* orthorhombic iridium monoboride (Pnma): MACE-MPA-0 (machine-learned potential) cell volume 89.07 Å³, number of atoms in the cell 8, volume per atom 11.13 Å³